Simulation summary

At the PET-OMAD-S (machine-learned potential) level, NbNi3 (Pmmn) shows a unit-cell volume (8 atoms) of 95.23 Å³.
According to DFT-r2SCAN, Na3Cu3P2 (R-3m) has a cell volume (hexagonal axes, 24 atoms) of 438.7 Å³ and a volume per atom of 18.28 Å³.
According to DFT-HSE06, orthorhombic PrScO$_3$ has a cell volume (20 atoms) of 261.8 Å³ and a volume per atom of 13.09 Å³.
According to r2SCAN+rVV10, Hf$_3$Ni$_4$As$_4$ (#6) has a conventional cell volume of 171.8 Å³, a number of atoms in the cell of 11 and a volume per atom of 15.62 Å³.
At the DFT-r2SCAN level, Zr$_2$GeO$_2$S (#129) shows a volume of the conventional unit cell of 177.0 Å³ and a number of atoms in the cell of 12.
At the r2SCAN+rVV10 level, LiSi$_3$As$_3$ (#176) shows a cell volume of 1010 Å³ and a number of atoms in the cell of 42.
According to rSCAN, defect chalcopyrite ZnIn$_2$Te$_4$ has a cell volume (Z = 2) of 477.0 Å³.
According to DFT-PBEsol, VAu$_5$Ag$_2$ (#139) has a unit cell volume (Z = 2) of 264.9 Å³ and a volume per atom of 16.56 Å³.
According to r2SCAN+U, Co$_3$Mn$_7$O$_{16}$ (#6) has a conventional cell volume of 266.2 Å³, a number of atoms in the cell of 26 and a volume per atom of 10.24 Å³.
According to PET-OMAD-S (machine-learned potential), CaIrO3-type MgGeO$_3$ has a conventional cell volume (20 atoms) of 183.4 Å³.
According to DFT-PBEsol, Ti$_2$MnIr$_2$CoAl$_2$ (#115) has a unit cell volume (Z = 1) of 104.7 Å³.
According to DFT-PBEsol, KNaTa2O6 (Pmm2) has a cell volume V of 124.9 Å³, a number of atoms in the cell of 10 and a volume per atom of 12.49 Å³.
According to DFT-HSE06, K$_2$ZnSnSeTe$_3$ (#8) has a cell volume of 571.2 Å³ and a number of formula units Z of 2.
At the DFT-HSE06 level, Rb$_3$LiAg$_2$Sb$_2$ (#6) shows a unit cell volume of 286.5 Å³ and a number of formula units Z of 1.
According to DFT-r2SCAN, Sr$_2$Mg$_2$ZnIn$_3$Si$_4$ (#8) has a unit cell volume (24 atoms) of 547.1 Å³ and a volume per atom of 22.80 Å³.
At the DFT-r2SCAN level, In$_2$Ga$_3$P$_3$S$_3$ (#25) shows a cell volume (11 atoms) of 255.2 Å³.